r2SCAN + spin-orbit coupling gives Bi$_2$S$_3$ (R-3m) (remark: The undoped crystal's own electrons and holes change the coefficient by 10 μV/K or more up to 10¹⁹ per cm³ at 600 K and up to 10²⁰ at 900 K, and the second set's often at heavier doping and lower temperature too. Those values, of which some even have their sign reversed, hang on the gap, and on giving electrons and holes the same relaxation time. r2SCAN usually makes a gap too narrow. HSE06 gives these bands a gap of 0.61 eV) an intrinsic charge-carrier density (n$_i$, 300 K) of 4e+15 cm⁻³, an intrinsic charge-carrier density (n$_i$, 600 K) of 7.6e+17 cm⁻³ and an intrinsic charge-carrier density (n$_i$, 900 K) of 6.7e+18 cm⁻³. HSE06 + spin-orbit coupling gives Cu$_3$AsO$_4$ (P-43m) an intrinsic charge-carrier density (n$_i$, 300 K) of 4e+16 cm⁻³, an intrinsic charge-carrier density (n$_i$, 600 K) of 3.8e+18 cm⁻³ and an intrinsic charge-carrier density (n$_i$, 900 K) of 2.2e+19 cm⁻³. r2SCAN + spin-orbit coupling gives RuB2 (Pmmn) (remark: The undoped crystal's own electrons and holes change the coefficient by 10 μV/K or more up to 10²¹ per cm³ at 300 K, up to 10²¹ at 600 K and up to 10²¹ at 900 K, and the second set's often at heavier doping and lower temperature too. Those values, of which some even have their sign reversed, hang on the overlap, and on giving electrons and holes the same relaxation time. r2SCAN can close a real gap. HSE06 gives these bands no gap) an intrinsic charge-carrier density (n$_i$, 300 K) of 3.4e+21 cm⁻³, an intrinsic charge-carrier density (n$_i$, 600 K) of 3.5e+21 cm⁻³ and an intrinsic charge-carrier density (n$_i$, 900 K) of 3.6e+21 cm⁻³. r2SCAN + spin-orbit coupling predicts that Y$_2$MgGe$_2$ (P4/mbm) (remark: The undoped crystal's own electrons and holes change the coefficient by 10 μV/K or more up to 10²¹ per cm³ at 300 K, up to 10²¹ at 600 K and up to 10²¹ at 900 K, and the second set's often at heavier doping and lower temperature too. Those values hang on the overlap, and on giving electrons and holes the same relaxation time. r2SCAN can close a real gap. HSE06 gives these bands no gap) has an intrinsic charge-carrier density (n$_i$, 300 K) of 9.7e+20 cm⁻³, an intrinsic charge-carrier density (n$_i$, 600 K) of 1e+21 cm⁻³ and an intrinsic charge-carrier density (n$_i$, 900 K) of 1.1e+21 cm⁻³. HSE06 + spin-orbit coupling gives AgCuHgGeS4 (I-4) an intrinsic charge-carrier density (n$_i$, 600 K) of 1.2e+15 cm⁻³ and an intrinsic charge-carrier density (n$_i$, 900 K) of 7.3e+16 cm⁻³. r2SCAN + spin-orbit coupling gives Zr$_2$RuPdSb$_2$ (I-42d) (remark: The undoped crystal's own electrons and holes change the coefficient by 10 μV/K or more up to 10¹⁹ per cm³ at 900 K, and the second set's often at heavier doping and lower temperature too. Those values hang on the gap, and on giving electrons and holes the same relaxation time. HSE06 gives these bands a gap of 1.14 eV) an intrinsic charge-carrier density (n$_i$, 600 K) of 2e+16 cm⁻³ and an intrinsic charge-carrier density (n$_i$, 900 K) of 9.3e+17 cm⁻³. HSE06 + spin-orbit coupling predicts that Nb3TeI7 (P3m1) has an intrinsic charge-carrier density (n$_i$, 600 K) of 6e+15 cm⁻³ and an intrinsic charge-carrier density (n$_i$, 900 K) of 4.8e+17 cm⁻³. r2SCAN + spin-orbit coupling gives BeCdSi$_2$As$_4$ (I-4) an intrinsic charge-carrier density (n$_i$, 900 K) of 2.3e+16 cm⁻³.